With rVV10, we obtain for hexagonal GST147 (space group P-3m1, trigonal) a cell volume of 397.4 Å³, a number of atoms in the cell of 12 and a volume per atom of 33.11 Å³.
With LDA, we obtain for intermetallic MnCoAl (space group P4/nmm, tetragonal) a cell volume (6 atoms) of 65.55 Å³.
Calculations on H-phase Ti2CS with r2SCAN yield a cell volume of 99.68 Å³ and a number of formula units Z of 2.
With r2SCAN, we obtain for NaBaAgSiO4 (space group P-42c) a cell volume of 229.8 Å³ and a number of atoms in the cell of 16.
Calculations on PtSSe (space group P6_3mc, hexagonal) with PBE+D3(BJ) yield a cell volume (Z = 2) of 112.4 Å³.
Calculations on intermetallic PuPtZn (space group Imma, orthorhombic) with PBE yield a cell volume (12 atoms) of 226.4 Å³.
Calculations on Sr7HfN6 (space group Pbcn) with r2SCAN yield a cell volume (Z = 4) of 1126 Å³.
Calculations on Al3P2As (space group P3m1, trigonal) with r2SCAN yield a cell volume of 128.1 Å³ and a number of formula units Z of 1.
With r2SCAN+D3(BJ), we obtain for Hf2InN2 (hafnium indium nitride) (space group P2/m, monoclinic) a cell volume of 163.3 Å³ and a number of formula units Z of 2.
With HSEsol, we obtain for ZnRa2TeO6 (space group Fm-3m, cubic) a cell volume (Z = 4) of 547.6 Å³ and a volume per atom of 13.69 Å³.
With r2SCAN, we obtain for Gd2Re2Ni15 (space group R-3m) a cell volume (hexagonal axes) of 723.3 Å³ and a number of formula units Z of 3.
With r2SCAN, we obtain for GaTiN (space group P3m1) a cell volume (Z = 3) of 107.3 Å³.
With PBE, we obtain for Cd2OFCl (space group Cmme, orthorhombic) a cell volume of 474.5 Å³, a number of formula units Z of 4 and a volume per atom of 23.72 Å³.
Calculations on intermetallic Co5PtNi2 (space group I4/mmm, tetragonal) with EAM (force field) yield a cell volume of 182.4 Å³ and a number of atoms in the cell of 16.
Calculations on C6N4S2Cl2 (space group P2_1/c, monoclinic) with r2SCAN+rVV10 yield a cell volume (Z = 2) of 418.9 Å³.
With r2SCAN, we obtain for CoTi16C8As7 (space group Amm2, orthorhombic) a cell volume of 846.7 Å³ and a number of atoms in the cell of 64.
Calculations on intermetallic Ba10SrLa (space group I4/mmm, tetragonal) with PBEsol yield a cell volume (24 atoms) of 1310 Å³.
Calculations on Na2WO4 (space group Fd-3m) with r2SCAN+rVV10 yield a cell volume (56 atoms) of 737.5 Å³.
With r2SCAN, we obtain for NiCsC2N2Br (space group I4/mmm, tetragonal) a cell volume of 584.7 Å³, a number of formula units Z of 4 and a volume per atom of 20.88 Å³.
Calculations on intermetallic Nb2TiMo (space group Fm-3m, cubic) with PBEsol yield a cell volume (Z = 4) of 263.8 Å³ and a volume per atom of 16.49 Å³.
With r2SCAN, we obtain for TaVO4 (space group I41md) a cell volume of 265.0 Å³ and a number of formula units Z of 4.
Calculations on TiNb3VTe4 (titanium niobium vanadium telluride) (space group Cm, monoclinic) with r2SCAN yield a cell volume (18 atoms) of 397.1 Å³.
Calculations on ScPb2TaO6 (scandium lead tantalum oxide) (space group Pmm2, orthorhombic) with PBEsol yield a cell volume of 135.4 Å³ and a number of atoms in the cell of 10.
With PBEsol, we obtain for ZrSi5N8 (space group R-3m, rhombohedral) a cell volume (hexagonal axes) of 387.3 Å³ and a number of formula units Z of 3.
With r2SCAN, we obtain for intermetallic TiMo15 (space group Pm-3m, cubic) a cell volume (16 atoms) of 249.5 Å³ and a volume per atom of 15.60 Å³.
With PET-OMat-S+D3(BJ) (machine-learned potential), we obtain for chalcopyrite magnesium germanium diarsenide a cell volume of 393.2 Å³ and a number of atoms in the cell of 16.
With r2SCAN, we obtain for Na2SrC2O6 (space group R3, rhombohedral) a cell volume (hexagonal axes, Z = 3) of 418.1 Å³.
With PBE, we obtain for Cu6InSn (space group P4/mmm) a cell volume (Z = 1) of 116.2 Å³ and a volume per atom of 14.53 Å³.
Calculations on Cs3ThBr7 (cesium thorium bromide) (space group Cm, monoclinic) with r2SCAN+rVV10 yield a cell volume (Z = 2) of 944.9 Å³.
With r2SCAN, we obtain for intermetallic TaNb2Al2 (space group P4/mbm, tetragonal) a cell volume of 169.7 Å³, a number of formula units Z of 2 and a volume per atom of 16.97 Å³.
Calculations on tantalum(III) nitride (TaN) (space group P6_3/mmc, hexagonal) with r2SCAN+SOC yield a cell volume of 42.95 Å³ and a number of atoms in the cell of 4.
Calculations on Hf11TiN16 (hafnium titanium nitride) (space group Pm, monoclinic) with HSE06 yield a cell volume (28 atoms) of 332.9 Å³.